r²SCAN+rVV10 predicts that C₁₂H₈Cl₂FeO₄S₈ in P1̄, triclinic has a C44 of 12.5 GPa, a C55 of 11.3 GPa, a C66 of 9.6 GPa, a C14 of 1.6 GPa, a C15 of -0.6 GPa and a C16 of 0.7 GPa.

r²SCAN predicts that AgBiGe₂S₆ in C2/c, monoclinic has a C46 of -2.1 GPa.

r²SCAN+U gives Ca₃Mn(SO₄)₂(OH)₆·3H₂O in P6₃/mmc, hexagonal a C11 of 84.6 GPa, a C12 of 33.1 GPa, a C13 of 38.6 GPa, a C33 of 136 GPa and a C44 of 33.5 GPa.

r²SCAN predicts that HfZrTiNi₂Pd₂As₄ in Pm, monoclinic has a C44 of 71.8 GPa, a C55 of 57.3 GPa, a C66 of 71.6 GPa, a C15 of 5.9 GPa, a C25 of 0.7 GPa and a C35 of 4.6 GPa.

r²SCAN gives Nb₂MoRh in P4/mmm, tetragonal a C11 of 339 GPa, a C12 of 187 GPa, a C13 of 160 GPa, a C33 of 355 GPa, a C44 of 68.7 GPa and a C66 of 62.7 GPa.

r²SCAN predicts that ZrPd₆Cu in P4/mmm, tetragonal has a C11 of 275 GPa, a C12 of 102 GPa, a C13 of 160 GPa, a C33 of 218 GPa, a C44 of 91.8 GPa and a C66 of 22.0 GPa.

r²SCAN+U predicts that CeVSbO₆ in P3̄1c, trigonal has a C11 of 277 GPa, a C12 of 156 GPa, a C13 of 124 GPa, a C33 of 194 GPa, a C44 of 73.4 GPa and a C15 of 23.6 GPa.

r²SCAN+rVV10 predicts that C6H6BBrO2 in P-1 has a C11 of 29.6 GPa, a C12 of 7.9 GPa, a C13 of 7.1 GPa, a C22 of 18.8 GPa, a C23 of 10.1 GPa and a C33 of 16.2 GPa.

r²SCAN predicts that Ti₄Ge₃Si in P2₁/m, monoclinic has a C44 of 134 GPa, a C55 of 79.9 GPa, a C66 of 69.4 GPa, a C15 of 2.6 GPa, a C25 of 0.9 GPa and a C35 of 2.1 GPa.

r²SCAN gives Li₈SiO₆ in P6₃cm, hexagonal a C11 of 162 GPa, a C12 of 42.9 GPa, a C13 of 48.8 GPa, a C33 of 156 GPa and a C44 of 68.9 GPa.

r²SCAN predicts that K2SO3 in P-3m1 has a C11 of 62.2 GPa, a C12 of 25.9 GPa, a C13 of 22.9 GPa, a C33 of 41.2 GPa, a C44 of 8.1 GPa and a C14 of 4.1 GPa.

r²SCAN predicts that Y₃Rh₄Ga₂ in C2/m, monoclinic has a C11 of 139 GPa, a C12 of 94.3 GPa, a C13 of 87.6 GPa, a C22 of 190 GPa, a C23 of 100 GPa and a C33 of 157 GPa.

r²SCAN gives C-type InP₃O₉ in Cc, monoclinic a C11 of 114 GPa, a C12 of 33.1 GPa, a C13 of 20.4 GPa, a C22 of 100 GPa, a C23 of 32.9 GPa and a C33 of 78.0 GPa.

r²SCAN gives Hf₂CoZn in P4/mmm, tetragonal a C11 of 195 GPa, a C12 of 102 GPa, a C13 of 108 GPa, a C33 of 184 GPa, a C44 of 81.9 GPa and a C66 of 72.0 GPa.

r²SCAN gives HfTi₂NiIr₂Al₃ in Amm2, orthorhombic a C11 of 264 GPa, a C12 of 123 GPa, a C13 of 121 GPa, a C22 of 309 GPa, a C23 of 133 GPa and a C33 of 300 GPa.

r²SCAN gives BaNb₂O₃(AsO₄)₂ in R3̄m, rhombohedral a C11 of 186 GPa, a C12 of 79.2 GPa, a C13 of 39.1 GPa, a C33 of 96.2 GPa, a C44 of 46.8 GPa and a C14 of 12.9 GPa.

r²SCAN predicts that Zr6SnN in R-3 has a C11 of 195 GPa, a C12 of 75.0 GPa, a C13 of 77.6 GPa, a C33 of 213 GPa, a C44 of 52.9 GPa and a C14 of 8.3 GPa.

r²SCAN gives Ca3Ag4Si2 in C2/m a C44 of 24.1 GPa, a C55 of 16.1 GPa, a C66 of 22.6 GPa, a C15 of -18.5 GPa, a C25 of -3.6 GPa and a C35 of -22.9 GPa.

r²SCAN predicts that Ta₂C in Pnnm, orthorhombic has a C11 of 510 GPa, a C12 of 174 GPa, a C13 of 151 GPa, a C22 of 486 GPa, a C23 of 149 GPa and a C33 of 529 GPa.

r²SCAN predicts that ScNi₈P₂ in C2/m, monoclinic has a C11 of 257 GPa, a C12 of 146 GPa, a C13 of 181 GPa, a C22 of 285 GPa, a C23 of 163 GPa and a C33 of 274 GPa.

r²SCAN predicts that RuPt₃ in P4/nmm, tetragonal has a C11 of 498 GPa, a C12 of 153 GPa, a C13 of 222 GPa, a C33 of 389 GPa, a C44 of 73.0 GPa and a C66 of 71.4 GPa.

r²SCAN predicts that LaRh₄Ir₂ in I4/mmm, tetragonal has a C11 of 293 GPa, a C12 of 214 GPa, a C13 of 150 GPa, a C33 of 389 GPa, a C44 of 81.7 GPa and a C66 of 99.2 GPa.

r²SCAN gives HfSi in Cmcm, orthorhombic a C44 of 84.8 GPa, a C55 of 164 GPa and a C66 of 92.2 GPa.

r²SCAN gives Pd2O3 in Cmmm a C44 of 15.4 GPa, a C55 of 45.5 GPa and a C66 of 62.6 GPa.